DFT results

formula; symmetry; case; theory; result
Ga2Pd4MgLa; R-3m; -; r2SCAN; "mean Bader charge (La) 1.56 e; mean Bader charge (Mg) 1.60 e; mean Bader charge (Pd) -0.94 e; mean Bader charge (Ga) 0.30 e"
WTiMo2S8; Pmm2; Sc substituting for Mo (site 2 of 2), 1 in 4; MS0; density of states within about 0.4 eV of the Fermi level 0.232 states/eV per atom
LiPbCeSe3; P21/m; -; r²SCAN+rVV10; sizes of spin moments (with spin-orbit coupling, Ce) 0.99 μB
ZnInPS; R3m; V on Zn's site; r²SCAN with HSE06 band edges; "unpaired electrons (charge +1) 2; unpaired electrons (charge 0) 3"